DFT results

| crystal | space group | functional | result |
|---|---|---|---|
| Lu<sub>15</sub>W<sub>8</sub>MoO<sub>48</sub> | No. 1 | HSEsol | unit-cell volume 838.8 Å³; number of formula units Z 1; volume per atom 11.65 Å³ |
| Fe7Co5NiPt | Amm2 | PBE | unit-cell volume 335.5 Å³; number of atoms in the cell 28; volume per atom 11.98 Å³ |
| RhPd4Pt4 | I4/mmm | r2SCAN | unit-cell volume (18 atoms) 270.4 Å³ |
| NaReN<sub>2</sub> | No. 160 | r2SCAN | unit-cell volume (hexagonal axes, Z = 3) 126.0 Å³ |
| Cs<sub>2</sub>Sc<sub>6</sub>S<sub>9</sub> | No. 162 | r²SCAN+rVV10 | unit-cell volume (Z = 1) 402.6 Å³ |
| Co<sub>9</sub>Si | No. 166 | r2SCAN | unit-cell volume (hexagonal axes, 30 atoms) 326.7 Å³ |
| BaLi<sub>5</sub> | No. 191 | r2SCAN | unit-cell volume (6 atoms) 179.5 Å³; volume per atom 29.91 Å³ |
| HfWVC3 | P3m1 | PBE | unit-cell volume (Z = 1) 63.79 Å³; volume per atom 10.63 Å³ |
| SrZnO<sub>2</sub> | No. 62 | PET-MAD-S 1.6 (machine-learned potential) | unit-cell volume 219.6 Å³; number of formula units Z 4; volume per atom 13.73 Å³ |
| CsNbOBr4 | C2 | r²SCAN+rVV10 | unit-cell volume 412.3 Å³; number of formula units Z 2; volume per atom 29.45 Å³ |
| Nb<sub>2</sub>C | No. 164 | r²SCAN+D3(BJ)-ATM | unit-cell volume 42.03 Å³; number of atoms in the cell 3; volume per atom 14.01 Å³ |
| Ba6Nb2O11 | P1 | r2SCAN | unit-cell volume 671.8 Å³; number of atoms in the cell 38 |
| HfSiO<sub>4</sub> | No. 187 | r²SCAN+rVV10 | unit-cell volume (12 atoms) 272.9 Å³ |
| spinel LiCo<sub>2</sub>O<sub>4</sub> | - | r2SCAN | unit-cell volume (56 atoms) 497.8 Å³ |
| Ca<sub>3</sub>Au<sub>2</sub>Bi<sub>2</sub> | No. 71 | r²SCAN+rVV10 | unit-cell volume 393.7 Å³; number of atoms in the cell 14; volume per atom 28.12 Å³ |
| Ni<sub>5</sub>PtRh<sub>2</sub> | No. 139 | PBEsol | unit-cell volume (16 atoms) 190.7 Å³ |
| ordered Ge<sub>0.5</sub>Si<sub>2.5</sub>N<sub>4</sub> | No. 82 | PET-MAD-S 1.6 (machine-learned potential) | unit-cell volume (28 atoms) 274.8 Å³; volume per atom 9.814 Å³ |
| HfTiTaSn | P4mm | LDA | unit-cell volume (4 atoms) 73.76 Å³ |
| PbMg<sub>12</sub>Cd<sub>3</sub>Te<sub>16</sub> | No. 217 | HSEsol | unit-cell volume (Z = 2) 2173 Å³ |
| Al<sub>2</sub>AsBi | No. 160 | PBE | unit-cell volume (hexagonal axes) 337.3 Å³; number of atoms in the cell 12 |
| ScAlO3 | R32 | PET-OMAD-S (machine-learned potential) | unit-cell volume (hexagonal axes, 30 atoms) 301.2 Å³; volume per atom 10.04 Å³ |
| Mg<sub>2</sub>LaY<sub>2</sub> | No. 63 | PET-OMat-S (machine-learned potential) | unit-cell volume (Z = 4) 598.6 Å³ |
| Ba1 N2 Ti1 | P4/nmm, No. 129 | r2SCAN | unit-cell volume (8 atoms) 127.9 Å³; volume per atom 15.98 Å³ |
| CrB-type NiB | - | r²SCAN-L | unit-cell volume 64.10 Å³; number of formula units Z 4 |
| Sc<sub>4</sub>Zn<sub>3</sub>AgSn<sub>4</sub> | No. 44 | N12 | unit-cell volume 468.1 Å³; number of formula units Z 2 |
| ordered ZrTe<sub>0.25</sub>S<sub>1.75</sub> | No. 8 | r²SCAN+D3(BJ) | unit-cell volume 582.7 Å³; number of atoms in the cell 24; volume per atom 24.28 Å³ |
| Cu<sub>2</sub>TiBr<sub>6</sub> | No. 148 | rVV10 | unit-cell volume (hexagonal axes) 701.3 Å³; number of formula units Z 3 |
| VCoGe | F-43m | PET-OMat-S (machine-learned potential) | unit-cell volume 167.7 Å³; number of formula units Z 4 |
| Ce6Mg23C | Fm-3m | r2SCAN | unit-cell volume (120 atoms) 3024 Å³; volume per atom 25.20 Å³ |
| CrV<sub>4</sub>TaO<sub>12</sub> | No. 65 | PBE | unit-cell volume (Z = 2) 372.9 Å³ |
| VMnPt4Al2 | P4mm | PBEsol | unit-cell volume 113.8 Å³; number of atoms in the cell 8 |
| Pb<sub>4</sub>SnSe<sub>2</sub>Te<sub>3</sub> | No. 160 | PBEsol | unit-cell volume (hexagonal axes, 30 atoms) 926.5 Å³ |